Calculated properties

PBEsol+DMFT predicts that NiCoPtIr$_{3}$ (space group Pm) ((1,1) superlattice) has an electronic heat capacity coefficient γ of 67.14 mJ/(mol K²).
r²SCAN predicts that Zn$_{5}$La$_{2}$Si$_{3}$ (space group P4mm) has an energy above hull of 9 meV/atom, a cohesive energy of 3.42 eV/atom, a states at Fermi level of 0.19 per eV per atom, an unenhanced Sommerfeld coefficient of 4.5 mJ/(mol K²) and a density of 6.14 g/cm³.
r²SCAN predicts that In$_{4}$Pd$_{4}$Sr$_{3}$ (space group I$\bar{4}$3m) has an energy above hull of 55 meV/atom, a cohesive energy of 3.51 eV/atom, a states at Fermi level of 0.26 per eV per atom, an unenhanced Sommerfeld coefficient of 6.7 mJ/(mol K²) and a density of 6.80 g/cm³.
PBEsol+DMFT gives Mo$_{5}$TiGe$_{2}$ (space group P$\bar{4}$m2) an electronic heat capacity coefficient γ of 10.016 mJ/(mol K²).
PBEsol+DMFT gives Ru$_{2}$B$_{3}$ (space group P6$_{3}$/mmc) an electronic heat capacity coefficient γ of 2.465 mJ/(mol K²).
r²SCAN gives β-TeO$_{3}$ (under 6 GPa pressure) an entropy at 298.15 K of 58.20 J/(mol K). As measured, TeO3 (R-3c) at ambient pressure has a standard entropy of 63.48 J/(mol K) (298 K).
r²SCAN gives Ga$_{2}$In$_{2}$Au (space group P4/mbm) an energy above hull of 153 meV/atom, a cohesive energy of 2.81 eV/atom, a states at Fermi level of 0.38 per eV per atom, an unenhanced Sommerfeld coefficient of 4.50 mJ/(mol K²), a density of 8.82 g/cm³ and a formation energy with spin-orbit coupling of -0.038 eV/atom.
r²SCAN predicts that Ca2Ag3RuO6 (space group C2/m) has a vibrational entropy (50 K) of 40 J/(mol K), a vibrational entropy (100 K) of 101 J/(mol K), a vibrational entropy (200 K) of 211 J/(mol K), a vibrational entropy (298 K) of 301 J/(mol K), a vibrational entropy (600 K) of 487 J/(mol K) and a vibrational entropy (1000 K) of 635 J/(mol K).
PBEsol+DMFT gives ZnTiMg (space group P4/nmm) (at the lattice parameters of MgHfZn) an electronic heat capacity coefficient γ of 6.015 mJ/(mol K²).
r²SCAN predicts that Nb$_{2}$MnCaN$_{4}$ (space group Cmcm) has an energy above hull of 59 meV/atom, a cohesive energy of 5.79 eV/atom, a states at Fermi level of 0.06 per eV per atom, an unenhanced Sommerfeld coefficient of 1.12 mJ/(mol K²) and a density of 6.08 g/cm³.
r2SCAN, harmonic, at constant volume gives Li2CaMgAl2N4 (space group Pc) a harmonic heat capacity at 298 K by r2SCAN of 176 J/(mol K).
r²SCAN gives Am$_{4}$CmN$_{5}$ (space group I4/m) an energy above hull of 2 meV/atom, a cohesive energy of 5.04 eV/atom, a states at Fermi level of 0.82 per eV per atom, an unenhanced Sommerfeld coefficient of 2.32 ×10⁻⁴ k_B/K per atom, a density of 13.65 g/cm³ and a net moment of 31 μB per formula unit.
r²SCAN predicts that Pt$_{3}$CoCa$_{2}$Ge$_{4}$ (space group P$\bar{4}$m2) has an energy above hull of 13 meV/atom, a cohesive energy of 4.87 eV/atom, a states at Fermi level of 0.41 per eV per atom, an unenhanced Sommerfeld coefficient of 9.6 mJ/(mol K²), a density of 9.24 g/cm³ and a formation energy with spin-orbit coupling of -0.714 eV/atom.
r²SCAN predicts that ZnAgSr$_{4}$ (space group P4/mmm) has an energy above hull of 25 meV/atom, a cohesive energy of 2.06 eV/atom, a states at Fermi level of 0.93 per eV per atom, an unenhanced Sommerfeld coefficient of 13.14 mJ/(mol K²) and a density of 3.85 g/cm³.
r²SCAN gives PuCuPb$_{2}$S$_{5}$ (space group Cmc2$_{1}$) an energy above hull of 65 meV/atom, a cohesive energy of 3.97 eV/atom, a states at Fermi level of 0.40 per eV per atom, an unenhanced Sommerfeld coefficient of 8.46 mJ/(mol K²), a density of 6.92 g/cm³ and a formation energy with spin-orbit coupling of -0.865 eV/atom.
r²SCAN predicts that Zn$_{3}$Ni$_{2}$Gd$_{4}$ (space group P2/m) has an energy above hull of 24 meV/atom, a cohesive energy of 3.65 eV/atom, a states at Fermi level of 0.58 per eV per atom, an unenhanced Sommerfeld coefficient of 12.24 mJ/(mol K²) and a density of 8.32 g/cm³.